Computed values

AlCo$_2$Si in Fm$\bar{3}$m, treated as non-magnetic | GW (G0W0@PBE) | D(E) averaged from about 0.4 eV below to about 0.4 eV above E$_F$: 0.851 states/eV per atom
SnHgNa$_2$SeS$_3$ in P1 | r2SCAN | bulk modulus K: 29 GPa
Ba8Rh2Au3 in C2/m, neutral Ba vacancy, site 4i at 0.37 0 0.28, Ba-rich | r2SCAN | defect formation energy without geometry optimisation: 2.04 eV
Ga$_2$Pt$_2$Sr in I4/mmm | r2SCAN | interband contribution to ε$_2$ at 3 eV: 9.2 | interband contribution to ε$_2$ at 5 eV: 5.5
FeNF2 in C2/m | r2SCAN+U+rVV10 | bulk modulus K: 19 GPa
C$_{18}$H$_{12}$N$_2$NiO$_4$ in C2/m | r2SCAN+rVV10 | energy separation to the next valence band of the same spin: 0.00 eV
ordered CdTe$_{0.8}$S$_{0.2}$ in R3m | r2SCAN | theoretical density: 5.53 g cm⁻³ | formation energy with respect to competing phases: 32 meV per atom | E$_{coh}$: 2.32 eV/atom
Na$_2$K$_2$OSe in P4mm, -1.6% equibiaxial strain in (100) | r2SCAN | calculated band gap: 2.42 eV
VYGe in P4/nmm | r2SCAN | unscreened free-electron (Drude) plasma energy: 3.08 eV | lowest principal unscreened plasma frequency: 1.75 eV | lowest plasmon energy ħω_pl: 16.18 eV | solar absorptance of an opaque sample: 50 % | visible light transmission (VLT) through a 10 nm film: 24 % | width of the hyperbolic frequency range: 0.00 eV
Sn$_2$PaTl$_3$S$_6$ in C2/m | r2SCAN+rVV10 shifted to the HSE06 gap | static index of refraction (electronic only): 3.04 | electronic part of the relative permittivity (ε$_{el}$): 9.23 | refractive index at 589 nm: 3.60 | birefringence in the long-wavelength limit: 0.137 | optical birefringence at 589 nm: 0.278 | photon energy at which the direct absorption coefficient reaches 1 μm⁻¹: 2.09 eV
Mg4Zr in I4/mmm | r2SCAN | enthalpy of formation: 0.01 eV/atom
δ′-strontium metasilicate, substitutional Mn impurity at the Sr site (Mn$_{\mathrm{Sr}}$), site multiplicity 4, Wyckoff letter e, coordinates 0.26 0.59 0.34 | r2SCAN with HSE06 band edges (remark: further charges may be stable) | (2+/1+) charge transition level above the VBM: 0.41 eV | (2+/1+) charge transition level below the CBM: 6.10 eV | (1+/0) charge transition level above the VBM: 1.78 eV | (1+/0) charge transition level below the CBM: 4.73 eV | (0/2-) charge transition level above the VBM: 5.58 eV | (0/2-) charge transition level below the CBM: 0.93 eV
C$_{12}$H$_{28}$Cl$_2$CuN$_4$O$_{10}$ in P$\bar{1}$ | r2SCAN+rVV10 | magnetic polarization J: 0.025 T
MgCu$_2$SiTe$_4$ in I$\bar{4}$2m | r2SCAN + SOC (remark: The undoped crystal's own electrons and holes change the coefficient by 10 μV/K or more up to 10¹⁸ per cm³ at 900 K, and the second set's often at heavier doping and lower temperature too. Those values hang on the gap, and on giving electrons and holes the same relaxation time. r2SCAN usually makes a gap too narrow. HSE06 gives these bands a gap of 1.37 eV) | σ/τ at zero doping and T = 600 K: 0.00098 ×10¹⁸ per Ω m s | σ/τ at zero doping and T = 900 K: 0.033 ×10¹⁸ per Ω m s
hexagonal lanthanum oxide in P$\bar{3}$m1, vacancy-vacancy pair (V$_{\mathrm{O}}$–V$_{\mathrm{O}}$) | HSE06 (remark: another spin is within 0.1 eV) | net spin moment at charge +2: 2 μ_B
RhRuSr$_2$Ge$_2$ in P$\bar{4}$m2 | r2SCAN | wavelength at the reflectance minimum: 470 nm | reflectance at the dip: 36 %
LiH (100) (Fm$\bar{3}$m) on PbTiO$_3$ (100) (P4mm) | r2SCAN+rVV10 with HSE06 band edges | valence band offset ΔE$_v$ (positive if lower in PbTiO$_3$): 0.694 eV | conduction band offset ΔE$_c$ (positive if lower in PbTiO$_3$): 1.80 eV
Ni6Au3ZnCu2 in C2/m | PBEsol | enthalpy of formation: 0.01 eV/atom
WIrO$_6$ in P2$_1$/c, at a temperature of 600 K | r2SCAN (remark: metallic, and in good metals electrons carry most of the heat; the lattice part leaves out scattering by electrons, so may be too high) | lattice thermal conductivity κ$_L$ of an individual 100 nm crystallite along the a axis: 5.7 W/m-K | κ$_L$ along b in a single 100 nm grain: 5.9 W/m-K | phonon thermal conductivity in the c direction inside one 100 nm grain: 6.3 W/m-K
Na$_2$Rb$_2$SeTe in P4mm | LDA | lowest q = 0 optical phonon frequency ν$_{opt}$ (minus sign if imaginary): 54.25 cm^-1
2H-silicon carbide in P6$_3$mc, substitutional As impurity at the Si site (As$_{\mathrm{Si}}$) | r2SCAN with HSE06 band edges (remark: further charges may be stable) | (1+/0) charge transition level above the VBM: 3.12 eV | (1+/0) charge transition level below the CBM: 0.05 eV; vs observed: SiC (4H, P63mc): defect level below the conduction band 127 meV (for As, donor, cubic site)
CaSr$_2$As$_2$ in I$\bar{4}$2d | HSE06 | calculated minimum direct band gap: 0.65 eV
Y5Ge2Te2 in Cmce | r2SCAN+rVV10 (remark: the magnetic order is undecided) | maximum local magnetic moment: 0.09 μ_B | magnetic polarization J: 0.03 T | absolute DOS spin polarization at E$_F$: 5 %
In$_2$NiBa in Cmcm | r2SCAN | volume-normalized absorption cross section of a small nanosphere in water (400–700 nm): 21 μm²/μm³ | volume-normalized absorption cross section of a small nanosphere in water (700–1350 nm): 7.8 μm²/μm³
PdNiBaO$_4$ in Imma | r2SCAN+U | magnitude of e²qQ/h at the Ni site: 28.2 MHz | highest pure quadrupole resonance frequency of nickel: 14.1 MHz
Sn$_3$Br$_4$I$_2$ in P$\bar{3}$m1, -2% equibiaxial strain in (0001) | r2SCAN | calculated smallest direct gap: 2.122 eV
Rh$_6$NiCr in P4/mmm | r2SCAN + SOC | nickel orbital moment m$_{orb}$ for S ∥ c: 0.051 μ_B | orbital magnetic moment of nickel with spins along the a axis: 0.053 μ_B
BaPdTe in I41md, Pd vacancy, in the growth that favours it most | r2SCAN+rVV10 with HSE06 band edges (remark: further charges may be stable) | ΔE$_f$(q = 0) with the Fermi energy at the VBM: 0.01 eV
calcium fluoride in Fm$\bar{3}$m, Y-vacancy pair (Y$_{\mathrm{Ca}}$–V$_{\mathrm{F}}$) | PBE0 (remark: at or just beyond a band edge in HSE06) | (1-/2-) charge transition level above the VBM: 9.98 eV | (1-/2-) charge transition level below the CBM: 0.24 eV
WNb$_2$Ta in Fm$\bar{3}$m | r2SCAN | L*: 79 | redness (a*): 0.00 | b*: 2 | C* value in CIELAB color space: 2
GeTeSe in Immm | r2SCAN+rVV10 | occupied Te 5p band center relative to the Fermi level: -3.19 eV | Se 4p orbital occupancy per atom: 4.4 | occupied Se 4p band center relative to the Fermi level: -3.62 eV
PuLaKBr$_6$ in P$\bar{3}$1c | r2SCAN+rVV10 | enthalpy of formation: -2.01 eV/atom